Calculated properties

[MACE-MPA-0 (machine-learned potential)] CdFe4P4S (space group I4/mmm): unit cell volume (Z = 2) = 359.0 Å³
[DFT-PBEsol] MnNiTe2 (space group R-3m): unit cell volume (hexagonal axes) = 237.2 Å³, number of atoms in the cell = 12
[DFT-r2SCAN] Sn2Ge3O8 (space group C2/m): unit cell volume (Z = 2) = 390.3 Å³
[DFT-HSE06] CoNiAs (space group P-62m): unit cell volume (9 atoms) = 104.5 Å³, volume per atom = 11.61 Å³